Computed values

When electrons in SrMgF4 in Cmc21 is calculated with HSE06 with spin–orbit coupling, the Seebeck coefficient at 600 K (doping 1e+18 per cm³) is -508 μV/K, the Seebeck coefficient at 600 K (doping 1e+19 per cm³) is -312 μV/K and the Seebeck coefficient at 600 K (doping 1e+20 per cm³) is -135 μV/K.
When positive charge carriers (holes) in cubic zirconium(IV) nitride in Fd-3m is calculated with HSE06 with spin–orbit coupling, the Seebeck coefficient at 600 K (doping 1e+18 per cm³) is 717 μV/K, the Seebeck coefficient at 600 K (doping 1e+19 per cm³) is 519 μV/K, the Seebeck coefficient at 600 K (doping 1e+20 per cm³) is 324 μV/K and the Seebeck coefficient at 600 K (doping 1e+21 per cm³) is 150 μV/K.
We ran r2SCAN with spin–orbit coupling on electrons in AgCuAl2Te4 in I-42m (remark: The undoped crystal's own electrons and holes change the coefficient by 10 μV/K or more up to 10¹⁸ per cm³ at 900 K, and the second set's often at heavier doping and lower temperature too. Those values hang on the gap, and on giving electrons and holes the same relaxation time. r2SCAN usually makes a gap too narrow. HSE06 gives these bands a gap of 1.30 eV) and found that its Seebeck coefficient at 600 K (doping 1e+18 per cm³) is -455 μV/K, its Seebeck coefficient at 600 K (doping 1e+19 per cm³) is -274 μV/K, its Seebeck coefficient at 600 K (doping 1e+20 per cm³) is -133 μV/K and its Seebeck coefficient at 600 K (doping 1e+21 per cm³) is -68 μV/K.
We ran r2SCAN with spin–orbit coupling on electrons in olivine-type CaYGaO4 in Pnma and found that its Seebeck coefficient at 600 K (doping 1e+18 per cm³) is -483 μV/K, its Seebeck coefficient at 600 K (doping 1e+19 per cm³) is -288 μV/K and its Seebeck coefficient at 600 K (doping 1e+20 per cm³) is -118 μV/K.
When holes in cubic Na3Sb in Fm-3m is calculated with HSE06 with spin–orbit coupling, the Seebeck coefficient at 600 K (doping 1e+18 per cm³) is 650 μV/K, the Seebeck coefficient at 600 K (doping 1e+19 per cm³) is 452 μV/K, the Seebeck coefficient at 600 K (doping 1e+20 per cm³) is 262 μV/K and the Seebeck coefficient at 600 K (doping 1e+21 per cm³) is 111 μV/K.